Computed values

Bi12WMo3Te2O36 [P1]
functional: r2SCAN
unit-cell volume: 731.2 Å³
number of atoms in the cell: 54

La2Au2Cd [No. 127]
functional: r2SCAN
unit-cell volume: 266.7 Å³
number of formula units Z: 2
volume per atom: 26.67 Å³

YAl2N3 [Cmc21]
functional: r2SCAN
unit-cell volume (Z = 4): 297.8 Å³
volume per atom: 12.41 Å³

MgTeO3 [No. 62]
functional: r2SCAN
unit-cell volume: 242.6 Å³
number of formula units Z: 4
volume per atom: 12.13 Å³

monoclinic GaAlO3
functional: MACE-MPA-0 (machine-learned potential)
unit-cell volume: 203.1 Å³
number of atoms in the cell: 20
volume per atom: 10.16 Å³

ZnGa2GeP4 [No. 121]
functional: r2SCAN
unit-cell volume: 321.1 Å³
number of atoms in the cell: 16

tetragonal Sr2MgTeO6
functional: r2SCAN
unit-cell volume (Z = 2): 247.8 Å³

γ-Ni2SiO4
functional: MACE-MPA-0 (machine-learned potential)
unit-cell volume: 539.4 Å³
number of formula units Z: 8